{"compound": "Ni5Si", "space_group": "Pmmn", "system": "without spin polarization", "method": "HSE06", "remark": "doubtful: it includes the strain energy of another functional's geometry", "total energy relative to the FM-initialised calculation [meV per Ni atom]": 147.6}